Simulation summary

PBE gives Pb<sub>3</sub>IrLa (I4mm, No. 107) a unit cell volume (10 atoms) of 285.7 Å³. r2SCAN+U+rVV10 gives FeOsCl8 (P2/c) a cell volume V (Z = 2) of 480.2 Å³.